Yb2IrGe2 (space group C2/m), 193Ir Mössbauer spectrum | r2SCAN | isomeric shift of iridium referred to Ir metal: 0.54 mm/s
monoclinic Gd2MgIrO6 (space group P21/c, no. 14), 193Ir Mössbauer parameters | r2SCAN | isomeric shift of iridium referred to Ir metal: -1.03 mm/s
monoclinic Y2IrGa3 (space group Cm, no. 8), 193Ir Mössbauer parameters | r2SCAN | isomeric shift of iridium referred to Ir metal: 0.58 mm/s
tetragonal Gd2OsIrP2O2 (space group P-4m2, no. 115), 193Ir Mössbauer parameters | r2SCAN | isomeric shift of iridium referred to Ir metal: -0.44 mm/s
trigonal Ni2IrTe6 (space group P-31m, no. 162), 193Ir Mössbauer parameters | r2SCAN+rVV10 | isomeric shift of iridium referred to Ir metal: -0.62 mm/s
tetragonal Mg2Ir2Zn (space group P4/mbm, no. 127), 193Ir Mössbauer parameters | r2SCAN | isomeric shift of iridium referred to Ir metal: 0.51 mm/s
orthorhombic Cr2IrB2 (space group Cmcm, no. 63), 193Ir Mössbauer parameters | r2SCAN | isomeric shift of iridium referred to Ir metal: 0.39 mm/s
orthorhombic IrBi2 (space group Pnnm, no. 58), 193Ir Mössbauer parameters | r2SCAN+rVV10 | isomeric shift of iridium referred to Ir metal: -0.44 mm/s
rhombohedral Ir3Ga2S2 (space group R-3m, no. 166), 193Ir Mössbauer parameters | r2SCAN | isomeric shift of iridium referred to Ir metal: -0.92 mm/s
rhombohedral Ca2NiIr (space group R3m, no. 160), 193Ir Mössbauer parameters | r2SCAN+rVV10 | isomeric shift of iridium referred to Ir metal: 2.24 mm/s
CaIrAl2 (space group Cmcm), 193Ir Mössbauer spectrum | r2SCAN | isomeric shift of iridium referred to Ir metal: 1.31 mm/s
tetragonal TiCoIrGe (space group I-4m2, no. 119), 193Ir Mössbauer parameters | r2SCAN | isomeric shift of iridium referred to Ir metal: 0.38 mm/s
monoclinic Ti4TaIr (space group C2/m, no. 12), 193Ir Mössbauer parameters | r2SCAN | isomeric shift of iridium referred to Ir metal: 1.90 mm/s
orthorhombic Sc4IrGe8 (space group Pmm2, no. 25), 193Ir Mössbauer parameters | r2SCAN | isomeric shift of iridium referred to Ir metal: 0.32 mm/s
monoclinic Co3IrTe8 (space group C2/m, no. 12), 193Ir Mössbauer parameters | r2SCAN+rVV10 | isomeric shift of iridium referred to Ir metal: -0.37 mm/s
tetragonal Mg2Rh9Ir (space group P4/mmm, no. 123), 193Ir Mössbauer parameters | r2SCAN | isomeric shift of iridium referred to Ir metal: 0.69 mm/s
Fe3Co2Ir (space group Cmmm), 193Ir Mössbauer spectrum | r2SCAN | isomeric shift of iridium referred to Ir metal: 0.51 mm/s